We ran DFT (PBEsol) on InAl₃B₂As₆ in P3m1 and found that its minimum optical phonon frequency ω_min at the Γ point (imaginary modes negative) is 35.79 cm⁻¹.
We ran HSE06 hybrid DFT on interfacial antimony impurity on silicon lattice sites, epitaxial NiSi₂(111) on Si(111), type B (1.95×10¹⁴ per cm²) (remark: a nearly equal site gives another shift; the reference site may not be converged; a lone dopant may differ; an idealized interface; the same calculation in r2SCAN failed its lab check) and found that its segregation energy from bulk Si is -0.77 eV, its segregation energy E_seg from the NiSi₂ interior is -1.42 eV and its ΔE for impurity transfer (bulk Si → bulk NiSi₂) is 0.65 eV.
We ran r2SCAN meta-GGA on Zn₂VIO₇ in Pc and found that its mean net atomic charge of Zn from Bader analysis is 1.43 e, its mean net atomic charge of V from Bader analysis is 2.28 e, its mean net atomic charge of I from Bader analysis is 2.71 e and its mean net atomic charge of O from Bader analysis is -1.12 e.
We ran a study of an altermagnet's splitting in HSE06 (with r2SCAN+U's k-mesh correction) on Cu₃BeO₄ in P4₂/mmc (remark: from a coarse k-mesh) and found that its average altermagnetic splitting ⟨ΔE⟩ from HSE06 is 0.378 eV.
We ran r2SCAN+U+rVV10 on RbTlFeBr4 in P21 and found that its Curie–Weiss θ is -4.9 K.
When LaSnTe in P4/nmm is calculated with r2SCAN+rVV10, the perceptual lightness L* is 62, the color coordinate a* is 3, the color parameter b* is -8 and the CIE 1976 a,b chroma is 8.
When HgO in P3₂21 (+2.4% uniaxial strain along [0001], other dimensions held) is calculated with DFT-LDA, the strain-induced change in total energy is 2.013 meV atom⁻¹ and the uniaxial stress σ (positive in tension) is 1.789 GPa.
We ran r2SCAN meta-GGA on Sc6GeSi2S3 in C2/m and found that its heat of formation is -1.5 eV per atom.
We ran r2SCAN meta-GGA on LiPuO2(AsO4) in P-1 and found that its electron effective mass m* is 19.00 m₀.
We ran PBEsol+U on Ni2NbPO7 in Cm (remark: not the ground state) and found that its maximum local spin moment is 1.771 μ_B.
When holes in SnSe5 in C2/m is calculated with r2SCAN with spin–orbit coupling (remark: The undoped crystal's own electrons and holes change the coefficient by 10 μV/K or more up to 10¹⁸ per cm³ at 600 K and up to 10¹⁹ at 900 K, and the second set's often at heavier doping and lower temperature too. Those values, of which some even have their sign reversed, hang on the gap, and on giving electrons and holes the same relaxation time. r2SCAN usually makes a gap too narrow. HSE06 gives these bands a gap of 0.76 eV), the S at carrier concentration 1e+18 cm⁻³ and T = 300 K is 558 μV K⁻¹, the S at carrier concentration 1e+19 cm⁻³ and T = 300 K is 362 μV K⁻¹, the S at carrier concentration 1e+20 cm⁻³ and T = 300 K is 181 μV K⁻¹ and the S at carrier concentration 1e+21 cm⁻³ and T = 300 K is 52 μV K⁻¹.
When Mg₂HgZnSe₄ in R3m is calculated with HLE17, the electron effective mass m* is 0.18 m₀.